At the DFT (PBEsol) level, B2AsSb (R3m) shows a conventional cell volume (hexagonal axes) of 376.5 Å³ and a number of atoms in the cell of 24.
According to DFT (PBEsol), Zn2Fe2Ge (P-3m1) has a conventional cell volume (5 atoms) of 69.87 Å³.
According to r²SCAN+U, Fe2Mn5O8 (P1) has a conventional cell volume (15 atoms) of 164.4 Å³.
At the DFT (PBEsol) level, B20 MnSi shows a conventional cell volume of 90.13 Å³ and a number of formula units Z of 4.